Simulation summary

* melt-quenched amorphous O57.14Al28.57Mg14.29, W replacing Al: DFT-HSE06 (remark: this method missed its lab check; a learned potential made the glass) standard deviation over sites of the vertical level above valence band (charge +3 to +2) 0.38 eV, standard deviation over sites of the vertical level above valence band (charge +2 to +3) 0.24 eV, standard deviation over sites of the vertical level above valence band (charge +2 to +1) 0.26 eV, standard deviation over sites of the vertical level above valence band (charge +1 to +2) 0.31 eV, standard deviation over sites of the vertical level above valence band (charge 0 to +1) 0.45 eV, standard deviation over sites of the vertical level above valence band (charge -1 to 0) 0.28 eV